Calculated properties

Q: What does DFT-HSE06 give for a missing chlorine atom in Na₃DyCl₆ (sodium dysprosium chloride) in P2₁/c, no. 14 (site 4e at 0.25 0.69 0.42) (remark: 4f levels left out)?
A: The ε(+/0) − Ev is 5.37 eV, the Ec − ε(+/0) is 1.39 eV, the ε(0/-) − Ev is 5.71 eV and the Ec − ε(0/-) is 1.05 eV.

Q: What does DFT-PBEsol give for Ga3B2As5 in R3m?
A: The frequency of the lowest Γ-point optical mode (negative values denote imaginary frequencies) is 47.53 1/cm.

Task: estimate the DD-RSH-CAM result for a missing tellurium atom in indium(II) telluride in R3m, no. 160 (site 3a at 0 0 0.49).
Answer: ε(0/-) − Ev 0.71 eV, Ec − ε(0/-) 0.54 eV, ε(-/2-) − Ev 0.88 eV and Ec − ε(-/2-) 0.36 eV

Q: What does DFT-r2SCAN give for PdPt3In in Pnma?
A: The hyperbolic bandwidth is 0.00 eV and the average imaginary part of the interband relative permittivity (800–2500 nm) is 59.